First-principles data

MgAu$_{2}$In in Fm-3m, #225 by r²SCAN => convex hull distance ΔE$_{hull}$ 40 meV/atom, energy of cohesion 3.15 eV per atom, electronic DOS g(E$_{F}$) 0.25 per eV per atom, band-structure Sommerfeld coefficient γ$_{band}$ 2.40 mJ/(mol K²), theoretical density 11.86 g cm⁻³, E$_{form}$ (SOC) -0.412 eV per atom
Pd$_{12}$Pt$_{5}$Au in C2/m, #12 by r²SCAN => convex hull distance ΔE$_{hull}$ 16 meV/atom, energy of cohesion 4.53 eV per atom, electronic DOS g(E$_{F}$) 1.32 per eV per atom, band-structure Sommerfeld coefficient γ$_{band}$ 56.0 mJ/(mol K²), theoretical density 14.89 g cm⁻³, E$_{form}$ (SOC) -0.031 eV per atom
Sc6Rh5Ir in Cmmm by r²SCAN => convex hull distance ΔE$_{hull}$ 2 meV/atom, energy of cohesion 5.96 eV per atom, electronic DOS g(E$_{F}$) 0.26 per eV per atom, band-structure Sommerfeld coefficient γ$_{band}$ 7.3 mJ/(mol K²), theoretical density 8.17 g cm⁻³, E$_{form}$ (SOC) -1.080 eV per atom
CoNi$_{4}$Pt$_{3}$ in C2/m, #12 by r²SCAN => convex hull distance ΔE$_{hull}$ 55 meV/atom, energy of cohesion 5.11 eV per atom, electronic DOS g(E$_{F}$) 0.71 per eV per atom, band-structure Sommerfeld coefficient γ$_{band}$ 13.44 mJ/(mol K²), theoretical density 14.31 g cm⁻³, E$_{form}$ (SOC) -0.059 eV per atom
Y$_{3}$IrAg$_{2}$ in P-3m1, #164 by r²SCAN => convex hull distance ΔE$_{hull}$ 12 meV/atom, energy of cohesion 4.74 eV per atom, electronic DOS g(E$_{F}$) 0.68 per eV per atom, band-structure Sommerfeld coefficient γ$_{band}$ 9.54 mJ/(mol K²), theoretical density 8.39 g cm⁻³, E$_{form}$ (SOC) -0.531 eV per atom
Ni$_{2}$PtSi in P4/mmm, #123 by r²SCAN => convex hull distance ΔE$_{hull}$ 64 meV/atom, energy of cohesion 5.36 eV per atom, electronic DOS g(E$_{F}$) 0.37 per eV per atom, band-structure Sommerfeld coefficient γ$_{band}$ 3.48 mJ/(mol K²), theoretical density 11.93 g cm⁻³, E$_{form}$ (SOC) -0.439 eV per atom
LiPaZrS$_{4}$ in Imma, #74 by r²SCAN => convex hull distance ΔE$_{hull}$ 49 meV/atom, energy of cohesion 5.42 eV per atom, electronic DOS g(E$_{F}$) 0.46 per eV per atom, band-structure Sommerfeld coefficient γ$_{band}$ 7.56 mJ/(mol K²), theoretical density 4.67 g cm⁻³, E$_{form}$ (SOC) -1.789 eV per atom
TaW$_{8}$Mo$_{3}$ in C2/m, #12 by r²SCAN => convex hull distance ΔE$_{hull}$ 21 meV/atom, energy of cohesion 7.41 eV per atom, electronic DOS g(E$_{F}$) 0.34 per eV per atom, band-structure Sommerfeld coefficient γ$_{band}$ 9.7 mJ/(mol K²), theoretical density 16.78 g cm⁻³, E$_{form}$ (SOC) -0.025 eV per atom
PaCoP in P-3m1 by r²SCAN => convex hull distance ΔE$_{hull}$ 0.0 meV/atom, energy of cohesion 5.92 eV per atom, electronic DOS g(E$_{F}$) 0.69 per eV per atom, band-structure Sommerfeld coefficient γ$_{band}$ 4.89 mJ/(mol K²), theoretical density 10.8 g cm⁻³, E$_{form}$ (SOC) -1.116 eV per atom
CrPd$_{12}$Ga$_{3}$ in P4/mmm, #123 by r²SCAN => convex hull distance ΔE$_{hull}$ 40 meV/atom, energy of cohesion 4.20 eV per atom, electronic DOS g(E$_{F}$) 0.79 per eV per atom, band-structure Sommerfeld coefficient γ$_{band}$ 29.6 mJ/(mol K²), theoretical density 10.88 g cm⁻³
BaSrAuGeSi2 in Fmmm by r²SCAN => convex hull distance ΔE$_{hull}$ 17 meV/atom, energy of cohesion 4.09 eV per atom, electronic DOS g(E$_{F}$) 0.13 per eV per atom, band-structure Sommerfeld coefficient γ$_{band}$ 1.80 mJ/(mol K²), theoretical density 5.98 g cm⁻³, E$_{form}$ (SOC) -0.693 eV per atom
FePt8Zn2 in C2/m by r²SCAN => convex hull distance ΔE$_{hull}$ 59 meV/atom, energy of cohesion 5.14 eV per atom, electronic DOS g(E$_{F}$) 0.80 per eV per atom, band-structure Sommerfeld coefficient γ$_{band}$ 20.8 mJ/(mol K²), theoretical density 17.89 g cm⁻³, E$_{form}$ (SOC) -0.297 eV per atom
europium monoselenide (EuSe) in Pm-3m, #221 by r2SCAN+rVV10 => convex hull distance ΔE$_{hull}$ 287 meV/atom, energy of cohesion 4.62 eV per atom, electronic DOS g(E$_{F}$) 0.24 per eV per atom, band-structure Sommerfeld coefficient γ$_{band}$ 1.14 mJ/(mol K²), theoretical density 7.53 g cm⁻³; vs experiment: EuSe (Fm-3m): cohesive energy 861.8 kJ/mol (atomisation enthalpy at 298.15 K, weighted average of three measurements, Knudsen effusion mass spectrometry); EuSe (halite, Fm-3m): density 6.45 g/cm³
LaMg$_{5}$Pd$_{2}$ in Immm, #71 by r²SCAN => convex hull distance ΔE$_{hull}$ 23 meV/atom, energy of cohesion 3.04 eV per atom, electronic DOS g(E$_{F}$) 0.57 per eV per atom, band-structure Sommerfeld coefficient γ$_{band}$ 10.72 mJ/(mol K²), theoretical density 4.45 g cm⁻³
Y5ScIn6 in Immm by r²SCAN => convex hull distance ΔE$_{hull}$ 29 meV/atom, energy of cohesion 3.83 eV per atom, electronic DOS g(E$_{F}$) 0.51 per eV per atom, band-structure Sommerfeld coefficient γ$_{band}$ 14.5 mJ/(mol K²), theoretical density 6.33 g cm⁻³
Ta$_{2}$Co$_{12}$P$_{7}$ in P-6, #174 by r²SCAN => convex hull distance ΔE$_{hull}$ 0.0 meV/atom, energy of cohesion 5.14 eV per atom, electronic DOS g(E$_{F}$) 0.33 per eV per atom, band-structure Sommerfeld coefficient γ$_{band}$ 16.4 mJ/(mol K²), theoretical density 9.13 g cm⁻³, E$_{form}$ (SOC) -0.555 eV per atom
Ba$_{3}$Ag$_{9}$Zn$_{2}$ in Immm, #71 by r²SCAN => convex hull distance ΔE$_{hull}$ 50 meV/atom, energy of cohesion 2.67 eV per atom, electronic DOS g(E$_{F}$) 0.35 per eV per atom, band-structure Sommerfeld coefficient γ$_{band}$ 11.6 mJ/(mol K²), theoretical density 7.30 g cm⁻³
CaMg$_{4}$Pd in Pmma, #51 by r²SCAN => convex hull distance ΔE$_{hull}$ 11 meV/atom, energy of cohesion 2.50 eV per atom, electronic DOS g(E$_{F}$) 0.48 per eV per atom, band-structure Sommerfeld coefficient γ$_{band}$ 6.78 mJ/(mol K²), theoretical density 2.87 g cm⁻³
Hf$_{2}$AuAl in Amm2, #38 by r²SCAN => convex hull distance ΔE$_{hull}$ 53 meV/atom, energy of cohesion 5.41 eV per atom, electronic DOS g(E$_{F}$) 0.79 per eV per atom, band-structure Sommerfeld coefficient γ$_{band}$ 7.48 mJ/(mol K²), theoretical density 12.52 g cm⁻³, E$_{form}$ (SOC) -0.507 eV per atom
La$_{3}$SnS$_{2}$ in Immm, #71 by r2SCAN+rVV10 => convex hull distance ΔE$_{hull}$ 46 meV/atom, energy of cohesion 5.63 eV per atom, electronic DOS g(E$_{F}$) 0.38 per eV per atom, band-structure Sommerfeld coefficient γ$_{band}$ 5.34 mJ/(mol K²), theoretical density 5.78 g cm⁻³, E$_{form}$ (SOC) -1.915 eV per atom
ZrPt$_{2}$Cu in P4/mmm, #123 by r²SCAN => convex hull distance ΔE$_{hull}$ 58 meV/atom, energy of cohesion 6.08 eV per atom, electronic DOS g(E$_{F}$) 0.25 per eV per atom, band-structure Sommerfeld coefficient γ$_{band}$ 2.40 mJ/(mol K²), theoretical density 14.1 g cm⁻³, E$_{form}$ (SOC) -0.816 eV per atom
Sc$_{3}$Pd$_{2}$PtGa$_{3}$ in P-62m, #189 by r²SCAN => convex hull distance ΔE$_{hull}$ 27 meV/atom, energy of cohesion 4.79 eV per atom, electronic DOS g(E$_{F}$) 0.77 per eV per atom, band-structure Sommerfeld coefficient γ$_{band}$ 16.38 mJ/(mol K²), theoretical density 8.05 g cm⁻³, E$_{form}$ (SOC) -0.954 eV per atom
SrAu$_{4}$Sn in C2/m, #12 by r²SCAN => convex hull distance ΔE$_{hull}$ 60 meV/atom, energy of cohesion 3.56 eV per atom, electronic DOS g(E$_{F}$) 0.39 per eV per atom, band-structure Sommerfeld coefficient γ$_{band}$ 5.58 mJ/(mol K²), theoretical density 11.95 g cm⁻³, E$_{form}$ (SOC) -0.438 eV per atom
SrMgRhCu in R3m, #160 by r²SCAN => convex hull distance ΔE$_{hull}$ 74 meV/atom, energy of cohesion 3.42 eV per atom, electronic DOS g(E$_{F}$) 0.46 per eV per atom, band-structure Sommerfeld coefficient γ$_{band}$ 4.36 mJ/(mol K²), theoretical density 5.11 g cm⁻³
RhSn4S8 in R-3m by r²SCAN => convex hull distance ΔE$_{hull}$ 56 meV/atom, energy of cohesion 3.71 eV per atom, electronic DOS g(E$_{F}$) 0.25 per eV per atom, band-structure Sommerfeld coefficient γ$_{band}$ 7.5 mJ/(mol K²), theoretical density 4.79 g cm⁻³, E$_{form}$ (SOC) -0.466 eV per atom
Ba$_{2}$EuTe$_{3}$ in P-3m1, #164 by r2SCAN+rVV10 => convex hull distance ΔE$_{hull}$ 15 meV/atom, energy of cohesion 4.45 eV per atom, electronic DOS g(E$_{F}$) 0.13 per eV per atom, band-structure Sommerfeld coefficient γ$_{band}$ 1.86 mJ/(mol K²), theoretical density 5.57 g cm⁻³, E$_{form}$ (SOC) -2.045 eV per atom
La$_{12}$Ru$_{6}$In in Im-3, #204 by r²SCAN => convex hull distance ΔE$_{hull}$ 73 meV/atom, energy of cohesion 4.88 eV per atom, electronic DOS g(E$_{F}$) 0.95 per eV per atom, band-structure Sommerfeld coefficient γ$_{band}$ 42.6 mJ/(mol K²), theoretical density 7.20 g cm⁻³
Au$_{2}$CuGe in P4/mmm, #123 by r²SCAN => convex hull distance ΔE$_{hull}$ 137 meV/atom, energy of cohesion 3.55 eV per atom, electronic DOS g(E$_{F}$) 0.28 per eV per atom, band-structure Sommerfeld coefficient γ$_{band}$ 2.64 mJ/(mol K²), theoretical density 13.55 g cm⁻³, E$_{form}$ (SOC) 0.099 eV per atom
CaCr2As2 in I4/mmm by r²SCAN => convex hull distance ΔE$_{hull}$ 36 meV/atom, energy of cohesion 3.61 eV per atom, electronic DOS g(E$_{F}$) 0.48 per eV per atom, band-structure Sommerfeld coefficient γ$_{band}$ 5.70 mJ/(mol K²), theoretical density 5.03 g cm⁻³
Ba$_{2}$Ag$_{3}$Au in Fmmm, #69 by r²SCAN => convex hull distance ΔE$_{hull}$ 0.0 meV/atom, energy of cohesion 3.12 eV per atom, electronic DOS g(E$_{F}$) 0.34 per eV per atom, band-structure Sommerfeld coefficient γ$_{band}$ 4.80 mJ/(mol K²), theoretical density 7.50 g cm⁻³, E$_{form}$ (SOC) -0.431 eV per atom
MnZn6Ga in Amm2 by r²SCAN => convex hull distance ΔE$_{hull}$ 57 meV/atom, energy of cohesion 1.87 eV per atom, electronic DOS g(E$_{F}$) 0.31 per eV per atom, band-structure Sommerfeld coefficient γ$_{band}$ 5.76 mJ/(mol K²), theoretical density 7.42 g cm⁻³
Ca4RuIr2 in C2/m by r²SCAN => convex hull distance ΔE$_{hull}$ 2 meV/atom, energy of cohesion 4.44 eV per atom, electronic DOS g(E$_{F}$) 0.26 per eV per atom, band-structure Sommerfeld coefficient γ$_{band}$ 4.27 mJ/(mol K²), theoretical density 6.69 g cm⁻³, E$_{form}$ (SOC) -0.307 eV per atom